DFT results

CdHg4ZnSe6 (space group Cm) / PBEsol / volume of the conventional unit cell 660.3 Å³ / number of formula units Z 2 / volume per atom 27.51 Å³
Ta6Ni7 (space group R-3m) / r²SCAN / conventional cell volume (hexagonal axes, Z = 3) 530.5 Å³
orthorhombic PrRh2Sn4 (space group Pnma, #62) / r²SCAN / unit cell volume 603.4 Å³ / number of formula units Z 4
monoclinic Sr6Bi3I2Br (space group C2/m, #12) / r²SCAN / conventional cell volume 967.5 Å³ / number of atoms in the cell 24
Tl2HfBr6 (space group C2/m) / HSE06 / conventional cell volume (18 atoms) 635.4 Å³
orthorhombic Hg9Li (space group Pmmm, #47) / PBEsol / unit-cell volume (Z = 1) 224.9 Å³ / volume per atom 22.49 Å³
tetragonal MgHgSn2P4 (space group I-4, #82) / r2SCAN+rVV10 / unit-cell volume 398.6 Å³ / number of formula units Z 2
tetragonal Dy5Pd2In (space group I4/mcm, #140) / r²SCAN / unit-cell volume 818.9 Å³ / number of atoms in the cell 32 / volume per atom 25.59 Å³
orthorhombic CrOCl (space group Pmmn, #59) / PBEsol / unit cell volume 98.46 Å³ / number of formula units Z 2 / volume per atom 16.41 Å³
orthorhombic Sn2Se3Te (space group Pmn2_1, #31) / PBE+D3(BJ) / conventional cell volume (12 atoms) 339.3 Å³ / volume per atom 28.28 Å³
tetragonal Be2ZnHgS4 (space group P-42m, #111) / r²SCAN / conventional cell volume 145.8 Å³ / number of formula units Z 1
tetragonal Ba8Sr8ZrTi15O48 (space group I4mm, #107) / r2SCANh / conventional cell volume (160 atoms) 1994 Å³
rhombohedral CuAg7O4 (space group R-3m, #166) / MACE-MPA-0 (machine-learned potential) / cell volume (hexagonal axes, 36 atoms) 646.0 Å³
rhombohedral Sr7CaP4 (space group R3m, #160) / r2SCAN+D3(BJ) / unit-cell volume (hexagonal axes) 1472 Å³ / number of formula units Z 3
K4Li4TeSe3 (space group Pm) / optPBE-vdW / unit cell volume 309.4 Å³ / number of formula units Z 1 / volume per atom 25.79 Å³
Cu3VO6 (space group Cmc21) / r²SCAN / volume of the unit cell 498.8 Å³ / number of atoms in the cell 40
NaCrSe2 (space group R-3m) / PBE / unit cell volume (hexagonal axes, 12 atoms) 253.1 Å³
K2Ca3Si3O10 (space group P-1) / r²SCAN / volume of the conventional unit cell 489.6 Å³ / number of atoms in the cell 36
trigonal Sn2VSe5Te (space group P3m1, #156) / rev-vdW-DF2 / unit cell volume 225.0 Å³ / number of formula units Z 1 / volume per atom 25.00 Å³
orthorhombic Ba5Sb4 (space group Cmce, #64) / MS-PBEl / cell volume V 1520 Å³ / number of formula units Z 4
monoclinic Li2MgTiSe4 (space group P2/m, #10) / r²SCAN / unit cell volume 156.2 Å³ / number of atoms in the cell 8
rhombohedral CsNaAl2Br8 (space group R-3, #148) / r2SCAN+rVV10 / volume of the unit cell (hexagonal axes) 1160 Å³ / number of atoms in the cell 36 / volume per atom 32.22 Å³
tetragonal Ti2VCN2 (space group I4/mmm, #139) / PET-MAD-S 1.6 (machine-learned potential) / cell volume V (12 atoms) 113.0 Å³ / volume per atom 9.420 Å³
orthorhombic La2Fe3MoC4 (space group C222, #21) / r²SCAN / unit-cell volume 263.8 Å³ / number of formula units Z 2
triclinic ZnInGaTe3S (space group P1, #1) / HSE06 / unit-cell volume 210.9 Å³ / number of atoms in the cell 7
rhombohedral Al5B2N5P2 (space group R3m, #160) / r2SCAN+rVV10 / unit cell volume (hexagonal axes, Z = 3) 439.6 Å³
tetragonal La5In2Ge (space group I4/mcm, #140) / r²SCAN / unit-cell volume (Z = 4) 1032 Å³
hexagonal Pt2Zn4AlSi (space group P-6m2, #187) / r²SCAN / cell volume V 121.8 Å³ / number of atoms in the cell 8
rhombohedral EuNi4Sb2 (space group R-3m, #166) / r²SCAN / cell volume V (hexagonal axes) 365.7 Å³ / number of atoms in the cell 21
cubic perovskite CsCaF3 / RPBE / cell volume (5 atoms) 99.92 Å³
SrAgScTe3 (space group Pnma) / r2SCAN+rVV10 / cell volume V 697.0 Å³ / number of formula units Z 4 / volume per atom 29.04 Å³
trigonal Li2MoN2 (space group P-3m1, #164) / HSE06 / cell volume 43.55 Å³ / number of formula units Z 1